Calculated properties

Formula & Space group & Method & Plasma energy ħω_p [eV] & Fermi velocity v$_F$ (rms) [×10⁵ m/s] & Electrical resistivity times electron MFP [×10⁻¹⁶ Ω m²] & Plasma frequency along the direction where it is lowest [eV] & Maximum plasma frequency [eV] & ρλ product along the best axis [×10⁻¹⁶ Ω m²] \\
\hline
TiTa6W2 & C2/m & DFT (r2SCAN) & 5.46 & 4.49 & 7.74 & 4.11 & 7.06 & 4.68 \\